Computed values

CaAgSb (P6_3mc) | M05-2X | calculated direct gap Eg,dir: 3.714 eV